First-principles data

r²SCAN run on SrCu6As4 (space group I4/mmm) finished: λ_dip (reflectance) = 530 nm, R_min at the reflectivity dip = 32 %
r2SCAN+rVV10 run on Cs3CaPb2Cl9 (space group P-3m1) finished: average QTAIM charge of Cs = 0.90 e, average QTAIM charge of Ca = 1.58 e, average QTAIM charge of Pb = 1.33 e, average QTAIM charge of Cl = -0.77 e
HSE06 + spin-orbit coupling run on Ga2SiS (space group I-42d) finished: smallest principal electron effective mass = 0.36 m_e, electron effective mass along the heaviest direction = 0.53 m_e, density-of-states mass of conduction electrons = 1.1 m_e, NC (300 K) = 3e+19 cm⁻³, mh* = 0.77 m_e, mh* in the lightest direction = 0.75 m_e
r²SCAN run on Ba2Ag3InGe4 (space group P-4m2) finished: ρλ product along the least favorable axis = 53.0 ×10⁻¹⁶ Ω m²
r2SCAN+rVV10 run on LaAuSb (space group P63/mmc) finished: αV/3 at room temperature = 12.8 10⁻⁶/K, average linear CTE (300–1000 K) = 13.0 10⁻⁶/K, αL (full QHA, 300 K) = 13.9 10⁻⁶/K, mean Gruneisen coefficient γ(300 K) = 1.81, (∂P/∂T)_V at room temperature = 2.7 MPa/K, ZPE-induced relative change in equilibrium volume = 0.28 % of volume
GGA-PBEsol run on In3GaTeS3 (space group Pm), +1% biaxial strain in the (001) plane, other dimensions held finished: ΔE vs. the undeformed cell = 0.942 meV/atom, average in-plane stress (tensile positive) = 0.690 GPa
r²SCAN run on Rh3Si2 (space group P-3m1) finished: mean Rh Bader volume = 16.7 Å^3, mean Si Bader volume = 9.4 Å^3
r²SCAN run on Y4CN (space group Imma) finished: modulus of rigidity = 46 GPa, modulus of elasticity = 115 GPa